DFT results

Q: What does DFT-r2SCAN give for In2Si2O7 [Fd-3m]?
A: The main Raman peak position is 638 cm-1, the area % of the strongest Raman peak is 56, the Raman scattering efficiency S of the strongest mode is 50 ×10⁻⁹ per cm per sr, the total Raman efficiency S_tot is 88 ×10⁻⁹ per cm per sr and the average electronic dielectric constant is 3.89.

Task: estimate the DFT-r2SCAN result for K4 O5 Ru1 [C2, No. 5].
Answer: electron band mass 15.00 m_0

Q: What does r2SCAN with HSE06 band edges give for a substitutional lithium impurity at the zinc site in β-NaFeO2-type ZnGeN2 (remark: further charges may be stable)?
A: The no. of unpaired e⁻ (charge 0) is 1 and the no. of unpaired e⁻ (charge -1) is 0.00.

Task: estimate the r2SCAN+SOC result for Fe3 Pt1 Rh2 [P4/mmm, No. 123].
Answer: magnetocrystalline anisotropy constant -5.35 MJ/m³ and MAE -0.90 meV per magnetic atom

Q: What does DFT-HSE06 give for the complex formed by the oxygen vacancy and a substitutional fluorine impurity at the oxygen site in rutile SnO2 [P42/mnm, No. 136]?
A: The transition level ε(3+/1+) measured from the VBM is 1.98 eV and the transition level ε(3+/1+) measured down from the CBM is 0.86 eV.

Q: What does r2SCAN+rVV10 give for I2 La1 Se2 [P-1, No. 2]?
A: The electron band mass is 5.40 m_0.

Q: What does r2SCAN+rVV10 give for Ag3 Cl7 Tc1 [Cm, No. 8]?
A: The antiferromagnetic ordering temperature is 37 K, the magnetic ordering temperature in the mean-field approximation is 51 K, the Curie–Weiss temperature is -52 K, the bandwidth of the spin-wave dispersion is 9.2 meV and the maximum magnon velocity v_max is 5.5 km s⁻¹.

Q: What does DFT-r2SCAN give for Au1 Nb1 Zr6 [I4/mmm, No. 139] (remark: metallic, and in good metals electrons carry most of the heat)?
A: The ratio of bulk to shear moduli (K/G) is 3.05, the longitudinal sound velocity vL is 4.37 km s⁻¹, the S-wave velocity VS is 2.09 km s⁻¹, the average elastic wave velocity vm is 2.35 km s⁻¹, the Debye characteristic temperature is 252 K and the minimal lattice thermal conductivity (k_min) is 0.62 W/m-K.